Calculations on HfTaC₂ (hafnium tantalum carbide) (P4/mmm) with DFT (PBE) yield a volume of the conventional unit cell (4 atoms) of 46.52 Å³.

Calculations on Rh₂Ga₂Ge (rhodium gallium germanide) (P-3m1) with r2SCAN meta-GGA yield a volume of the conventional unit cell of 77.55 Å³ and a number of formula units Z of 1.

Calculations on LaGaSi₂ (lanthanum gallium silicide) (P-3m1) with optPBE-vdW yield a volume of the conventional unit cell of 177.1 Å³ and a number of formula units Z of 2.

With vdW-DF-cx, we obtain for Hf₃Te₂ (hafnium telluride) (I4/mmm) a volume of the conventional unit cell of 239.0 Å³, a number of formula units Z of 2 and a volume per atom of 23.90 Å³.

Calculations on PbPtO₄ (lead platinum oxide) (I4₁md) with MACE-MPA-0 (machine-learned potential) yield a volume of the conventional unit cell of 313.5 Å³ and a number of formula units Z of 4.

With r²SCAN+rVV10, we obtain for CsSnF3 (Pm-3m) a volume of the conventional unit cell of 104.0 Å³ and a number of atoms in the cell of 5.

Calculations on PbSnMgSe3 (C2) with PET-OMat-S (machine-learned potential) yield a volume of the conventional unit cell (Z = 2) of 317.9 Å³.

With r²SCAN+rVV10, we obtain for BaSrSb (barium strontium antimonide) (I4/mmm) a volume of the conventional unit cell (Z = 4) of 483.0 Å³ and a volume per atom of 40.25 Å³.

With PET-OMAD-S+D3(BJ) (machine-learned potential), we obtain for ZnGeN₂ (P3m1) a volume of the conventional unit cell of 45.10 Å³ and a number of atoms in the cell of 4.

Calculations on tetragonal Ni₂BaAs₂ with DFT-LDA yield a volume of the conventional unit cell (Z = 2) of 188.5 Å³.

With r²SCAN+D3(BJ)-ATM, we obtain for Ba₂SrAu₃O₆ (barium strontium gold oxide) (C2/m) a volume of the conventional unit cell of 523.7 Å³ and a number of atoms in the cell of 24.

With r2SCAN meta-GGA, we obtain for intermetallic Ir₂FeAl (Fm-3m) a volume of the conventional unit cell (16 atoms) of 216.5 Å³ and a volume per atom of 13.53 Å³.